DFT (r2SCAN) predicts that K2PdH4 (#139) has a lattice vibrational entropy at 50 K of 24.5 J/(mol K), a lattice vibrational entropy at 100 K of 61.6 J/(mol K), a lattice vibrational entropy at 200 K of 114.8 J/(mol K), a lattice vibrational entropy at 298 K of 152.6 J/(mol K), a lattice vibrational entropy at 600 K of 237.3 J/(mol K) and a lattice vibrational entropy at 1000 K of 312.9 J/(mol K). DFT (r2SCAN) gives Sc3Au2Al7 (R-3m) an energy above the convex hull of 62 meV per atom, an atomisation energy per atom of 4.22 eV per atom, a density of states at the Fermi level of 0.39 per eV per atom, an unenhanced Sommerfeld coefficient γ of 11.0 mJ/(mol K²), a ρ of 5.60 g/cc and a SOC-corrected formation energy of -0.558 eV per atom. r2SCAN+U predicts that Co3MnO8 (#186) has a constant-volume heat capacity at 50 K of 11 J/(mol K), a constant-volume heat capacity at 100 K of 47 J/(mol K), a constant-volume heat capacity at 200 K of 139 J/(mol K), a constant-volume heat capacity at 298 K of 202 J/(mol K), a constant-volume heat capacity at 600 K of 269 J/(mol K) and a constant-volume heat capacity at 1000 K of 288 J/(mol K). PBEsol+DMFT gives HfNbAs (#129) an electronic specific heat coefficient of 4.179 mJ/(mol K²). PBEsol+DMFT gives HfTaTi2N4 (#139) an electronic specific heat coefficient of 8.960 mJ/(mol K²). PBEsol+DMFT predicts that NbVMo2Se6Te2 (Imm2) has an electronic specific heat coefficient of 30.07 mJ/(mol K²). PBEsol+DMFT predicts that CoPtCu12 (R-3) (remark: not the ground state) has an electronic specific heat coefficient of 34.15 mJ/(mol K²). DFT (r2SCAN) predicts that Y2NiIr (Fm-3m) has an energy above the convex hull of 39 meV per atom, an atomisation energy per atom of 5.64 eV per atom, a density of states at the Fermi level of 0.53 per eV per atom, an unenhanced Sommerfeld coefficient γ of 5.00 mJ/(mol K²), a ρ of 9.09 g/cc and a SOC-corrected formation energy of -0.619 eV per atom. As measured, MnCO3 (rhodochrosite, R-3c) has a standard entropy of 23.9 cal/(mol K) (298.15 K). r2SCAN+U predicts that MnCO3 (#13) has a lattice vibrational entropy at 50 K of 5.0 J/(mol K), a lattice vibrational entropy at 100 K of 22.5 J/(mol K), a lattice vibrational entropy at 200 K of 58.5 J/(mol K), a lattice vibrational entropy at 298 K of 87.5 J/(mol K), a lattice vibrational entropy at 600 K of 151.5 J/(mol K) and a lattice vibrational entropy at 1000 K of 207.5 J/(mol K). DFT (r2SCAN) predicts that Mn2Ge (#194) has an energy above the convex hull of 29 meV per atom, an atomisation energy per atom of 3.60 eV per atom, a density of states at the Fermi level of 0.41 per eV per atom, an unenhanced Sommerfeld coefficient γ of 2.91 mJ/(mol K²) and a ρ of 7.00 g/cc. r2SCAN, harmonic predicts that Co4ZnGa11 (P2/m) has an upper edge divided by lower edge of the lowest-frequency gap in the r2SCAN phonon spectrum (set to 1 without a gap) of 1, a phonon zero-point energy computed with the r2SCAN functional of 31.0 meV per atom and a r2SCAN vibrational entropy at 298 K of 555 J/(mol K). r2SCAN+rVV10 gives Hf17.6Zr13.2La3O66.2 glass (remark: a learned potential made the glass) a phonon entropy at room temperature of 2.42 k_B per atom and a zero-point vibrational energy (ZPVE) of 66.4 meV per atom. DFT (r2SCAN) predicts that WGe2 (I4/mmm) has a constant-volume heat capacity at 50 K of 16.2 J/(mol K), a constant-volume heat capacity at 100 K of 45.6 J/(mol K), a constant-volume heat capacity at 200 K of 65.1 J/(mol K), a constant-volume heat capacity at 298 K of 70.2 J/(mol K), a constant-volume heat capacity at 600 K of 73.8 J/(mol K) and a constant-volume heat capacity at 1000 K of 74.4 J/(mol K). r2SCAN+rVV10 gives Y8SiBi3Te4 (#166) an energy above the convex hull of 19 meV per atom, an atomisation energy per atom of 4.94 eV per atom, a density of states at the Fermi level of 0.39 per eV per atom, an unenhanced Sommerfeld coefficient γ of 14.6 mJ/(mol K²), a ρ of 6.62 g/cc and a SOC-corrected formation energy of -1.353 eV per atom. PBEsol+DMFT predicts that MgTaRh2 (#123) has an electronic specific heat coefficient of 7.612 mJ/(mol K²). DFT (r2SCAN) gives Fe4Ni15Ir (P4/mmm) an energy above the convex hull of 16 meV per atom, an atomisation energy per atom of 4.87 eV per atom, a density of states at the Fermi level of 0.77 per eV per atom, an unenhanced Sommerfeld coefficient γ of 36.2 mJ/(mol K²), a ρ of 9.77 g/cc and a SOC-corrected formation energy of -0.092 eV per atom.